Calculated properties

According to DFT-r2SCAN, ordered Ga$_{0.2}$Al$_{0.8}$P (Imm2) has a dimensionless Fröhlich hole–LO-phonon coupling strength of 0.38 and a Frohlich parameter (electron) of 0.26.